We ran r²SCAN on tetragonal HfRh4Zn2Al (P4/mmm, tetragonal) and found that its real relative permittivity (n² − k²) at 633 nm is 6.2 and its ε″(633 nm) is 18.

When Fe2IrGa (P4/mmm) is calculated with r²SCAN, the real relative permittivity (n² − k²) at 633 nm is -6.9 and the ε″(633 nm) is 27.

When Pd2Ag (C2/m) is calculated with r²SCAN, the real relative permittivity (n² − k²) at 633 nm is -6.7 and the ε″(633 nm) is 18.

When orthorhombic Zr2RhPt (Amm2, orthorhombic) is calculated with r²SCAN, the real relative permittivity (n² − k²) at 633 nm is 1.4 and the ε″(633 nm) is 21.

We ran r²SCAN on tetragonal Y3Ir2Ag (P4/mmm, tetragonal) and found that its real relative permittivity (n² − k²) at 633 nm is -6.7 and its ε″(633 nm) is 11.

We ran r²SCAN on monoclinic Pd8GeAs2 (C2/m, monoclinic) and found that its real relative permittivity (n² − k²) at 633 nm is -3.6 and its ε″(633 nm) is 19.

When tetragonal LaRuSn3 (I4mm, tetragonal) is calculated with r²SCAN, the real relative permittivity (n² − k²) at 633 nm is 2.1 and the ε″(633 nm) is 21.

When hexagonal YPdCu (P-6m2, hexagonal) is calculated with r²SCAN, the real relative permittivity (n² − k²) at 633 nm is 0.62 and the ε″(633 nm) is 11.

When tetragonal TiV4W5 (P4/mmm, tetragonal) is calculated with r²SCAN, the real relative permittivity (n² − k²) at 633 nm is 0.26 and the ε″(633 nm) is 24.

We ran r²SCAN on monoclinic Ca3Zr2NbN6 (C2/m, monoclinic) and found that its real relative permittivity (n² − k²) at 633 nm is 6.2 and its ε″(633 nm) is 0.46.

When hexagonal ordered CaCuSb0.5P0.5 (P-6m2, hexagonal) is calculated with r²SCAN, the real relative permittivity (n² − k²) at 633 nm is 23 and the ε″(633 nm) is 17.

When orthorhombic HfZr6Zn5 (Immm, orthorhombic) is calculated with r²SCAN, the real relative permittivity (n² − k²) at 633 nm is -2.6 and the ε″(633 nm) is 21.

We ran r²SCAN on tetragonal ordered Zr0.5Ti0.5Ga (P4/mmm, tetragonal) and found that its real relative permittivity (n² − k²) at 633 nm is 1.2 and its ε″(633 nm) is 17.

We ran r²SCAN on tetragonal TiMnNi2Pt2Al2 (P-4m2, tetragonal) and found that its real relative permittivity (n² − k²) at 633 nm is 6.7 and its ε″(633 nm) is 18.

When hexagonal Hf6IrIn2 (P-62m, hexagonal) is calculated with r²SCAN, the real relative permittivity (n² − k²) at 633 nm is 3.5 and the ε″(633 nm) is 17.

When tetragonal Zn3Al12Ge (P4/mmm, tetragonal) is calculated with r²SCAN, the real relative permittivity (n² − k²) at 633 nm is -51 and the ε″(633 nm) is 37.

When tetragonal CaNiIrGe2 (I-4m2, tetragonal) is calculated with r²SCAN, the real relative permittivity (n² − k²) at 633 nm is -2.6 and the ε″(633 nm) is 12.

When tetragonal BaAgGa2Al (I-4m2, tetragonal) is calculated with r²SCAN, the real relative permittivity (n² − k²) at 633 nm is 7.0 and the ε″(633 nm) is 20.

We ran r²SCAN on tetragonal ordered YTaGe0.5Si0.5 (P4mm, tetragonal) and found that its real relative permittivity (n² − k²) at 633 nm is 6.8 and its ε″(633 nm) is 19.

When hexagonal SrPd3Zn2 (P6/mmm, hexagonal) is calculated with r²SCAN, the real relative permittivity (n² − k²) at 633 nm is -4.7 and the ε″(633 nm) is 18.

We ran r²SCAN on tetragonal Y2Ni4AuAs3 (P-4m2, tetragonal) and found that its real relative permittivity (n² − k²) at 633 nm is 1.2 and its ε″(633 nm) is 14.

When monoclinic Mg8Ag2Au (C2/m, monoclinic) is calculated with r²SCAN, the real relative permittivity (n² − k²) at 633 nm is -25 and the ε″(633 nm) is 21.

When hexagonal SrNi3Sn2 (P6_3/mmc, hexagonal) is calculated with r²SCAN, the real relative permittivity (n² − k²) at 633 nm is -1.6 and the ε″(633 nm) is 10.

We ran r²SCAN on tetragonal ZrTi2V (P4/mmm, tetragonal) and found that its real relative permittivity (n² − k²) at 633 nm is 2.0 and its ε″(633 nm) is 18.